Computed values

alpha-SrSiO3 by DFT (r2SCAN) → silicon 3p occupation number per atom 0.9, centre of gravity of the occupied Si 3p states with respect to the top of the valence band -3.73 eV, oxygen 2p occupation number per atom 5.2, centre of gravity of the occupied O 2p states with respect to the top of the valence band -2.01 eV
PaGeO4Cl (C2/m) by DFT (r2SCAN) → germanium 4p occupation number per atom 0.9, centre of gravity of the occupied Ge 4p states with respect to the top of the valence band -4.15 eV, oxygen 2p occupation number per atom 4.7, centre of gravity of the occupied O 2p states with respect to the top of the valence band -2.45 eV, chlorine 3p occupation number per atom 5.3, centre of gravity of the occupied Cl 3p states with respect to the top of the valence band -1.05 eV
ZrTiNi2Cu2Al2 (P-4m2) by DFT (r2SCAN) → zirconium 4d occupation number per atom 3.3, Zr 4d-band center vs. E_F (occupied states) -2.64 eV, titanium 3d occupation number per atom 3.0, Ti 3d-band center vs. E_F (occupied states) -2.17 eV, nickel 3d occupation number per atom 8.9, Ni 3d-band center vs. E_F (occupied states) -2.08 eV
Pd8BiAs2 (P-1) by DFT (r2SCAN) → palladium 4d occupation number per atom 9.3, Pd 4d-band center vs. E_F (occupied states) -2.92 eV, bismuth 6s occupation number per atom 1.7, Bi 6s-band center vs. E_F (occupied states) -11.35 eV, bismuth 6p occupation number per atom 3.1, Bi 6p-band center vs. E_F (occupied states) -4.09 eV
TaN (I41md) by DFT (r2SCAN) → tantalum 5d occupation number per atom 3.3, centre of gravity of the occupied Ta 5d states with respect to the top of the valence band -3.77 eV, nitrogen 2p occupation number per atom 4.1, centre of gravity of the occupied N 2p states with respect to the top of the valence band -5.63 eV
ZnIn2Ga2 (R-3m) by DFT (r2SCAN) → zinc 3d occupation number per atom 10, Zn 3d-band center vs. E_F (occupied states) -7.66 eV, indium 5s occupation number per atom 1.3, In 5s-band center vs. E_F (occupied states) -4.50 eV, indium 5p occupation number per atom 1.7, In 5p-band center vs. E_F (occupied states) -4.09 eV
TmCuB5O10 (Ibam) by r2SCAN+U → thulium 5d occupation number per atom 1.1, centre of gravity of the occupied Tm 5d states with respect to the top of the valence band -3.81 eV, copper 3d occupation number per atom 9.2, centre of gravity of the occupied Cu 3d states with respect to the top of the valence band -3.00 eV, boron 2p occupation number per atom 1.1, centre of gravity of the occupied B 2p states with respect to the top of the valence band -5.57 eV
Bi3Te (Pmm2) by r2SCAN+rVV10 → tellurium 5p occupation number per atom 4.2, Te 5p-band center vs. E_F (occupied states) -3.31 eV
EuPt2Si2 (P4/nmm) by DFT (r2SCAN) → silicon 3p occupation number per atom 2.7, Si 3p-band center vs. E_F (occupied states) -4.02 eV
Sc3RuPd2Ga3 (P-62m) by DFT (r2SCAN) → gallium 4s occupation number per atom 1.2, Ga 4s-band center vs. E_F (occupied states) -6.65 eV, gallium 4p occupation number per atom 2.4, Ga 4p-band center vs. E_F (occupied states) -2.69 eV
In2GaSn2 (C2/m) by DFT (r2SCAN) → indium 5s occupation number per atom 1.4, In 5s-band center vs. E_F (occupied states) -4.42 eV, indium 5p occupation number per atom 1.6, In 5p-band center vs. E_F (occupied states) -3.91 eV, gallium 4s occupation number per atom 1.3, Ga 4s-band center vs. E_F (occupied states) -5.38 eV
Ba2As2O7 (P-1) by DFT (r2SCAN) → barium 5p occupation number per atom 5.9, centre of gravity of the occupied Ba 5p states with respect to the top of the valence band -9.86 eV, arsenic 4s occupation number per atom 0.5, centre of gravity of the occupied As 4s states with respect to the top of the valence band -7.82 eV, arsenic 4p occupation number per atom 1.2, centre of gravity of the occupied As 4p states with respect to the top of the valence band -4.09 eV
Zr3Ru (Cmcm) by DFT (r2SCAN) → zirconium 4d occupation number per atom 3.0, Zr 4d-band center vs. E_F (occupied states) -1.67 eV, ruthenium 4d occupation number per atom 7.4, Ru 4d-band center vs. E_F (occupied states) -2.65 eV
HfIrGe (P-62m) by DFT (r2SCAN) → germanium 4p occupation number per atom 3.0, Ge 4p-band center vs. E_F (occupied states) -4.15 eV
Nb5Co (Cmmm) by DFT (r2SCAN) → niobium 4d occupation number per atom 4.3, Nb 4d-band center vs. E_F (occupied states) -1.90 eV, cobalt 3d occupation number per atom 7.7, Co 3d-band center vs. E_F (occupied states) -2.43 eV
HfTi5In6 (Immm) by DFT (r2SCAN) → indium 5p occupation number per atom 2.4, In 5p-band center vs. E_F (occupied states) -3.26 eV